DFT results

Compound	Symmetry	Functional	Exfoliation energy per unit area [meV/Å^2]	E_exf (no vdW term) [meV/Å^2]
NiPSe3	C2/m	r2SCAN+rVV10	18.1	3.4
1T-vanadium(IV) selenide	P-3m1, #164	r2SCAN+rVV10	22.9	5.2